Calculated properties

Q: What does r²SCAN give for trigonal ZrAu3Zn2 (P-3m1)?
A: The optical dielectric constant (real part, 633 nm) is -5.2 and the imaginary part of the dielectric function at 633 nm is 18.